## SbNbO<sub>4</sub> (#88)
vdW-DF3-opt1 results
calculated band gap E<sub>g</sub>: 1.94 eV
experiment: SbNbO4 (Pna21): band gap 3.1 eV (powder)